When Gd3FeO6 (Cmc21) is calculated with r²SCAN+U, the isochoric heat capacity CV at T = 50 K is 36 J/(mol K), the isochoric heat capacity CV at T = 100 K is 92 J/(mol K), the isochoric heat capacity CV at T = 200 K is 166 J/(mol K), the isochoric heat capacity CV at T = 298 K is 202 J/(mol K), the isochoric heat capacity CV at T = 600 K is 235 J/(mol K) and the isochoric heat capacity CV at T = 1000 K is 244 J/(mol K).